Simulation summary

orthorhombic BaHo₂NiO₅ (space group Immm) (temperature: 300) was studied in Boltzmann equation in PBEsol, where its mean width of the phonons, as a share of their frequency, at 300 K by the Boltzmann equation in PBEsol equals 5.66 % and its share of the lattice thermal conductivity that is tunnelling between modes at 300 K by the Boltzmann equation in PBEsol equals 15.16 %.